{"compound": "melt-quenched amorphous GeTeOx (Ge:Te = 22:78)", "method": "r²SCAN+rVV10", "remark": "a learned potential made the glass; this method failed its lab check; its conductivities tend to be low", "Allen-Feldman thermal conductivity at 300 K [W/(m K)]": 0.489, "thermal diffusivity at 300 K [mm²/s]": 0.236}
{"compound": "Ge35Sb14Se29Te22 glass", "method": "r²SCAN+rVV10", "remark": "a learned potential made the glass; this method failed its lab check; its conductivities tend to be low", "Allen-Feldman thermal conductivity at 300 K [W/(m K)]": 0.174, "thermal diffusivity at 300 K [mm²/s]": 0.128}
{"compound": "amorphous Ti38Zr34Ta28 oxide", "method": "r²SCAN+rVV10", "remark": "a learned potential made the glass; this method failed its lab check; its conductivities tend to be low", "Allen-Feldman thermal conductivity at 300 K [W/(m K)]": 0.893, "thermal diffusivity at 300 K [mm²/s]": 0.365}
{"compound": "melt-quenched amorphous aluminum magnesium boron oxynitride (Al0.68Mg0.23B0.09O1.206N0.119)", "method": "r²SCAN+rVV10", "remark": "a learned potential made the glass; this method failed its lab check; its conductivities tend to be low", "Allen-Feldman thermal conductivity at 300 K [W/(m K)]": 1.38, "thermal diffusivity at 300 K [mm²/s]": 0.573}
{"compound": "melt-quenched amorphous Zn0.46In0.2Ga0.17Si0.17Ox", "method": "r²SCAN+rVV10", "remark": "a learned potential made the glass; this method failed its lab check; its conductivities tend to be low", "Allen-Feldman thermal conductivity at 300 K [W/(m K)]": 0.670, "thermal diffusivity at 300 K [mm²/s]": 0.273}
{"compound": "amorphous Hf56Si29Sc15 oxide", "method": "r²SCAN+rVV10", "remark": "a learned potential made the glass; this method failed its lab check; its conductivities tend to be low", "Allen-Feldman thermal conductivity at 300 K [W/(m K)]": 0.695, "thermal diffusivity at 300 K [mm²/s]": 0.302}
{"compound": "amorphous B54Si31Ti15 oxide", "method": "r²SCAN+rVV10", "remark": "a learned potential made the glass; this method failed its lab check; its conductivities tend to be low", "Allen-Feldman thermal conductivity at 300 K [W/(m K)]": 0.657, "thermal diffusivity at 300 K [mm²/s]": 0.369}
{"compound": "melt-quenched amorphous CH (atomic ratio C:H = 91:9, ρ = 2.276 g/cm³)", "method": "r²SCAN+rVV10", "remark": "a learned potential made the glass; this method failed its lab check; its conductivities tend to be low", "Allen-Feldman thermal conductivity at 300 K [W/(m K)]": 1.58, "thermal diffusivity at 300 K [mm²/s]": 0.882}